- Se<sub>4</sub>SnSrZn in Ama2: r2SCAN and r2SCAN+rVV10 (remark: signs depend on the cell's orientation) purely electronic Pockels coefficient r51 -2.80 pm/V, purely electronic Pockels coefficient r42 2.80 pm/V, purely electronic Pockels coefficient r23 3.30 pm/V, purely electronic Pockels coefficient r13 -3.62 pm/V, purely electronic Pockels coefficient r33 0.33 pm/V
- CaInLaZn in F-43m: PBEsol lowest zone-centre optic mode frequency (negative when imaginary) 83.83 cm^-1, total EPC strength λ 0.339, electron mean free path at 300 K 7.255 nm
- BeS in P-3m1: r2SCAN+rVV10 theoretical E<sub>gap</sub> 3.99 eV [experiment: BeS (F-43m): band gap = 5.5 eV]
- amorphous Sb25Ge17Si10S48: HSE06 (remark: a learned potential made the glass) theoretical E<sub>gap</sub> (excl. tail states) 2.036 eV
- TaVW in Imma, (101) surface, ending in Ta over V and, on the other side, ending in VW2 over Ta: r2SCAN average surface formation energy 3.59 J/m², mean surface stress (f<sub>xx</sub> + f<sub>yy</sub>)/2 (tension positive) 3.3 N/m
- Ag<sub>2</sub>LaZn<sub>3</sub> in P6/mmm: r2SCAN-L V/N 19.5 A^3/atom
- Ga<sub>2</sub>Ni<sub>3</sub>O<sub>8</sub>Ti in R-3m: r2SCAN magnetic moment 0.00 μB per atom
- Fe<sub>3</sub>NiSi in P2<sub>1</sub>3: r2SCAN saturation magnetic polarisation J<sub>s</sub> 1.75 T, P(E<sub>F</sub>) -63 %
- Cu<sub>2</sub>HgSeSnTe<sub>3</sub> in Cm: HISS (remark: doubtful) electron effective mass 0.08 mₑ
- CsLiSe<sub>2</sub>Zn in I-4m2: PBEsol V/N 24.9 A^3/atom
- CaGe<sub>2</sub>Mg in Pnma: r2SCAN ρλ along the worst axis 55.0 ×10⁻¹⁶ Ω m²
- Cu2GeSSe2 in Cmc21: r2SCAN photon energy at which the absorption coefficient reaches 10 μm⁻¹ 1.103 eV, reflectance (589 nm) 34.07 %, n(589 nm) 3.167, extinction coefficient k at 589 nm 1.360, n(193 nm) 2.210, extinction coefficient k at 193 nm 1.574
- AuBaF<sub>6</sub>Ni in C2: PBEsol formation energy -2.06 eV/atom
- HgN<sub>3</sub>O<sub>6</sub>Tl in R3: HSE06+BSE binding energy E<sub>bind</sub> of the lowest momentum-direct exciton 1.640 eV
- CaCu2O4 in I41/a: r2SCAN electron DOS effective mass 3.0 mₑ, N<sub>C</sub> (300 K) 1.3e+20 cm^-3, energy distance from the lowest conduction band to the next 0.62 eV, effective mass of holes 6.8 mₑ, hole density-of-states effective mass 17 mₑ, effective density of states at the valence band edge at 300 K 1.8e+21 cm^-3
- CrF<sub>8</sub>Ti in C2/c: r2SCAN+U+rVV10 theoretical direct band gap 1.25 eV
- Ba2CeTaO6 in C2/m: r2SCAN+U magnetic moment 0.10 μB per atom
- Ba3TeO4Cl2 in Amm2: r2SCAN m<sub>e</sub>* along a 1.0 mₑ, effective electron mass in the c direction 2.0 mₑ, electron effective mass along [010] 4.3 mₑ
- In<sub>5</sub>IrLaPt in Imm2: r2SCAN avg. Bader charge (La) 1.64 e, avg. Bader charge (Ir) -1.53 e, avg. Bader charge (Pt) -1.47 e, avg. Bader charge (In) 0.27 e
- C<sub>2</sub>NbZr in P4/nmm: isotropic Eliashberg theory in PBEsol isotropic Eliashberg T<sub>c</sub> 10.2 K
- beta-NaFeO2-type GeN<sub>2</sub>Zn, N-on-Ge antisite (N<sub>Ge</sub>): HSE06 (+/0) charge transition level above the VBM 1.93 eV, (+/0) charge transition level below the CBM 1.32 eV, (0/-) charge transition level above the VBM 2.49 eV, (0/-) charge transition level below the CBM 0.76 eV
- (100) Mo<sub>8</sub>W surface in I4/mmm, 9.4 Å film: HSE06 (remark: doubtful: it includes the strain energy of another functional's geometry) surface energy σ 3.68 J/m²
- nitratine (NNaO<sub>3</sub>) in R-3c: r2SCAN zz component of the Na electric-field-gradient tensor in its principal axis system -0.165 ×10²¹ V/m², η<sub>Q</sub>(Na) 0.00, magnitude of C<sub>Q</sub>(Na) 0.416 MHz, highest Na NQR frequency 0.208 MHz, zz component of the N electric-field-gradient tensor in its principal axis system -0.20 ×10²¹ V/m², η<sub>Q</sub>(N) 0.00
- Si<sub>0.59</sub>Al<sub>0.22</sub>B<sub>0.19</sub>O<sub>0.735</sub>N<sub>0.706</sub> glass: r2SCAN with HSE06's shift (remark: a learned potential made the glass) theoretical band gap energy by the Tauc method 5.214 eV, n at 633 nm 1.764
- ordered Ti<sub>0.5</sub>Hf<sub>0.5</sub>S<sub>0.5</sub>Se<sub>1.5</sub> in P3m1: RPA@r2SCAN formation energy -1.42 eV/atom
- C<sub>26</sub>H<sub>39</sub>Cl<sub>2</sub>N<sub>2</sub>O<sub>4</sub>Y in C2: r2SCAN+rVV10 elastic tensor component C<sub>46</sub> -1.1 GPa
- B4N3P in Pm: PBEsol static relative permittivity 9.3
- Pb<sub>3</sub>S<sub>2</sub>Se in Immm: PET-MAD-S 1.6 (machine-learned potential) V/N 27.7 A^3/atom
- Cr<sub>3</sub>GaNa<sub>3</sub>O<sub>8</sub> in R-3m: r2SCAN+U shortest Cr–O distance 1.97 Å, shortest Ga–O distance 1.99 Å, shortest Na–O distance 2.36 Å
- Co<sub>16</sub>La<sub>2</sub>Ti in R3m: r2SCAN with spin–orbit coupling orbital moment of Ti for c-axis magnetisation -0.018 μ_B
- CSi<sub>5</sub>Sn<sub>2</sub> in P-42m: HISS stiffness matrix element C33 175.2 GPa, stiffness matrix element C44 79.91 GPa, Poisson's ratio from the Hill-averaged bulk and shear moduli 0.232, estimated Vickers hardness (empirical correlation) 9.801 GPa, v<sub>L</sub> (polycrystal) 6.750 km/s, v<sub>t</sub> (polycrystal) 3.990 km/s
- CGe<sub>2</sub>PuTc<sub>2</sub> in P4/mmm: r2SCAN Pu 6d orbital occupancy per atom 2.3, Pu 5f orbital occupancy per atom 5.5, occupied Pu 5f band center relative to the Fermi level -0.95 eV, Tc 4d orbital occupancy per atom 6.0, occupied Tc 4d band center relative to the Fermi level -2.99 eV, Ge 4s orbital occupancy per atom 1.2